| Formula | Space group | System | Functional | Result |
|---|---|---|---|---|
| Ru6CoAg | P4/mmm, no. 123 | point defect Ni(Co), 1 in every 4 substituted | PBEsol | substitution energy 0.29 eV |
| V4W | R-3m | at 12 GPa | HSE06 | theoretical band gap 0.00 eV |
| pyrochlore Lu2V2O7 | Fd-3m | - | r2SCAN | volume 11.1 Å³/atom |
| KMgAsI6 | P312, no. 149 | - | r2SCAN+rVV10 shifted to the HSE06 gap | onset of direct absorption at 1 per μm 3.16 eV; theoretical onset above band gap 0.03 eV; onset of direct absorption at 10 per μm 3.26 eV; direct absorption at 589 nm 0.00 per μm; efficiency of an ideal solar cell 0.5 μm thick by direct absorption 3.0 % |
| AgZn2InTe4 | I-42m, no. 121 | - | r2SCAN | electronic permittivity 8.69 |
| NbSBr2 | C2, no. 5 | - | MACE-MPA-0+D3(BJ) (machine-learned potential) | shear modulus (Hill average) 20.96 GPa; Young's modulus (Hill average) 49.50 GPa; Poisson's ratio (Hill average) 0.181 |
| CoNb3(PO4)6 | P1 | - | r2SCAN+U | nearest neighbours (P–O) 1.48 Å; nearest neighbours (Co–O) 1.92 Å; nearest neighbours (Nb–O) 1.94 Å |
| VRh6In | P4/mmm, no. 123 | - | r2SCAN+rVV10 | density of states within about 0.2 eV of the Fermi level 0.904 states/eV per atom |